Calculated properties

crystal; space group; functional; result
CsF₄Sb; P2₁, No. 4; r2SCAN; "unit cell volume 264.0 Å³; number of formula units Z 2; volume per atom 22.00 Å³"
AlBa₂CuMn₂P₄; P4̄m2, No. 115; r2SCAN; conventional cell volume (10 atoms) 208.0 Å³